Computed values

Crystal; Symmetry; Method; Conventional cell volume (12 atoms) [Å³]
orthorhombic Ta2Zn; #69; MACE-MPA-0 (machine-learned potential); 201.9